First-principles data

Tb4ZnSi3 (Pmm2) / DFT (r2SCAN) / density: 7.26 g/cm³ / energy above competing phases: 7 meV/atom / states at Fermi level: 0.45 per eV per atom
MgTe (F-43m), -0.5% biaxial strain in the (110) plane / DFT (PBEsol) / density: 3.796 g/cm³ / mean distance to the nearest neighbour: 2.782 Å / shortest distance from Te to its first shell of neighbours: 2.782 Å / longest distance from Te to its first shell of neighbours: 2.786 Å / strain normal to the (110) plane: 0.498 % [experiment: unstrained MgTe (wurtzite, P63mc): density 3.85 g/cm³]
amorphous SnO2–ZnO–WO3 (48 mol% SnO2, 34 mol% ZnO, 18 mol% WO3) / r²SCAN+rVV10 (remark: a learned potential made the glass) / density: 6.405 g/cm³ / Young's modulus: 94.346 GPa / mean coordination of the cations: 5.269 / mean bond length: 2.005 Å / formation energy: -1.822 eV/atom
FeNi2CuN (P4/mmm) / DFT (r2SCAN) / density: 7.97 g/cm³
TlAgSi2O6 (C2/c) / DFT (r2SCAN) / density: 6.16 g/cm³ / energy above competing phases: 44 meV/atom / cohesive energy: 5.10 eV/atom
BiGa2S4 (P4/nnc) / DFT (r2SCAN) / density: 4.52 g/cm³ / energy above competing phases: -34 meV/atom / cohesive energy: 3.52 eV/atom
Na2LiMg2In3 (P-4m2) / DFT (r2SCAN) / density: 4.08 g/cm³ / cohesive energy: 1.97 eV/atom / states at Fermi level: 0.182 per eV per atom
V5Se2S6 (C2/m) / DFT (r2SCAN) / density: 4.23 g/cm³ / energy above competing phases: 5 meV/atom / cohesive energy: 4.70 eV/atom
NaAgMgSiTe4 (I-4) / hybrid DFT (HSE06) / density: 4.362 g/cm³ / mean distance to the nearest neighbour: 2.662 Å / lattice constant a: 6.834 Å / lattice constant c: 11.31 Å / mean distance from the Mg site to its 4 nearest neighbours: 2.807 Å
LuIrPt2Si (P4mm) / DFT (PBEsol) / density: 15.34 g/cm³ / energy above competing phases: 160 meV/atom / states at Fermi level: 0.23 per eV per atom
amorphous Al2O3–MgO–SiO2 (25.8 mol% Al2O3, 46.5 mol% MgO, 27.7 mol% SiO2) / a learned potential / density: 2.745 g/cm³ / number density: 81.749 atoms/nm³ / mean coordination of the cations: 4.389
VBe12 (I4/mmm) / DFT (r2SCAN) / density: 2.45 g/cm³ / energy above competing phases: -13 meV/atom / cohesive energy: 3.98 eV/atom / states at Fermi level: 0.14 per eV per atom [experiment: density 2.39 g/cm³ (298 K)]
Ti2W7N10 (Pm) / DFT (r2SCAN) / density: 12.09 g/cm³ / cohesive energy: 6.68 eV/atom / states at Fermi level: 0.22 per eV per atom
CrFe2Cu (I4/mmm) / DFT (PBEsol) (remark: doubtful) / density: 8.595 g/cm³ / mean distance to the nearest neighbour: 2.491 Å / lattice constant a: 3.539 Å / lattice constant c: 7.011 Å / mean distance from the Cu site to its 12 nearest neighbours: 2.495 Å
titanium nitride iodide (P4/nmm) / r²SCAN+rVV10 / density: 4.49 g/cm³ / cohesive energy: 5.07 eV/atom / states at Fermi level: 0.129 per eV per atom
Y3ScO6 (R-3) / DFT (r2SCAN) / density: 4.80 g/cm³ / energy above competing phases: -5 meV/atom / cohesive energy: 7.22 eV/atom
Co2TiO3(TeO3) (P-3) / r²SCAN+U+rVV10 / density: 5.19 g/cm³ / energy above competing phases: 35 meV/atom
GeRuO3 (Cmc21) / DFT (r2SCAN) / density: 7.32 g/cm³ / energy above competing phases: 53 meV/atom / cohesive energy: 5.14 eV/atom / states at Fermi level: 0.25 per eV per atom
SnNb2F11 (Ibam) / DFT (r2SCAN) / density: 3.99 g/cm³
amorphous Y2O3–SiO2–Al2O3 (26.7 mol% Y2O3, 51.9 mol% SiO2, 21.5 mol% Al2O3) / a learned potential / density: 3.577 g/cm³ / number density: 75.37 atoms/nm³ / mean coordination of the cations: 5.036
cubic MoC (Fm-3m) / DFT (r2SCAN) / density: 8.65 g/cm³ / cohesive energy: 6.46 eV/atom / states at Fermi level: 0.583 per eV per atom [experiment: density 9.15 g/cm³ (fcc)]
ordered Zn0.25Hg0.75Se (R3m) / DFT (r2SCAN) / density: 7.349 g/cm³ / mean distance to the nearest neighbour: 2.588 Å / lattice constant a: 4.270 Å / lattice constant c: 42.21 Å / mean distance from the Se site to its 4 nearest neighbours: 2.625 Å
amorphous Ge44Sb20Se36 (at.%) / r²SCAN+rVV10 (remark: a learned potential made the glass) / density: 5.13 g/cm³
Ru2WO6 (P21/c) / r²SCAN+U / density: 8.09 g/cm³ / energy above competing phases: 33 meV/atom